Simulation summary

(10-10) trigonal Ti<sub>3</sub>Co<sub>2</sub>Cu surface (P-3m1, No. 164), d<sub>slab</sub> = 10.9 Å; GGA-PBEsol; mean distance to the nearest neighbour: 2.415 Å; distance between the film's outermost nuclei: 9.388 Å; shortest distance between two atoms: 2.191 Å